First-principles data

r2SCAN gives Ni$_2$SnSb (nickel tin antimonide) (space group P-6m2) an elastic constant C$_{11}$ of 192 GPa, an elastic constant C$_{12}$ of 103 GPa, an elastic constant C$_{13}$ of 90.4 GPa, an elastic constant C$_{33}$ of 200 GPa and an elastic constant C$_{44}$ of 82.7 GPa.
r2SCAN gives Sr$_2$Zn$_3$Ga$_5$ intermetallic (space group P-4m2) a λ$_{dip}$ (reflectance) of 440 nm and a reflectance at the dip minimum of 56 %.
r2SCAN+rVV10 predicts that Sr$_2$Sb (strontium antimonide) (space group I4/mmm) has a bulk modulus K of 31 GPa.
r2SCAN+rVV10 predicts that TaNi$_2$ (001)/tetragonal germanium dioxide (100) has a minimum interfacial distance of 1.88 Å and an interface dipole of -0.90 eV.
HSE06 gives Sr$_2$Sn$_2$AsP (space group Pm) a DOS within ~0.4 eV of E$_F$ of 0.333 states/eV per atom.
r2SCAN gives La$_3$FeC$_4$ (lanthanum iron carbide) (space group C2/m) a magnetic moment on the iron atom of 1.11 Bohr magnetons.
r2SCAN gives La$_3$AcRu intermetallic (space group C2/m) a N(E$_F$) with SOC of 1.07 per eV per atom.
HSE06+BSE predicts that MgY$_2$HfO$_6$ (magnesium yttrium hafnium oxide) (space group R3) has an electron–hole binding energy of the lowest direct excitonic state of 0.762 eV, an optical gap (lowest bright exciton) of 5.806 eV and a n at 589 nm including e–h interaction of 2.061.